First-principles data

Formula	Space group	Functional	Electron mean free path λ at 300 K (r2SCAN) [nm]
ScTiH3	R3m	phonons alone in r2SCAN, at 300 K	3.6
tetragonal UZr$_3$C$_4$	I4/mmm	phonons alone in r2SCAN, at 300 K	7.7
tetragonal Pt$_4$CdInSi	P4/mmm	phonons alone in r2SCAN, at 300 K	25.3
tetragonal Li$_2$PdH$_2$	I4/mmm	phonons alone in r2SCAN, at 300 K	38.5
orthorhombic CaRuB$_4$	Cmmm	phonons alone in r2SCAN, at 300 K	7.4
cubic Cu$_2$TiGa	Fm$\bar{3}$m	phonons alone in r2SCAN, at 300 K	6.5
cubic ordered Sr$_{0.5}$Ca$_{0.5}$Rh$_2$	F$\bar{4}$3m	phonons alone in r2SCAN, at 300 K	1.8
orthorhombic ReO$_3$ (rhenium trioxide)	Cmcm	phonons alone in r2SCAN, at 300 K	8.7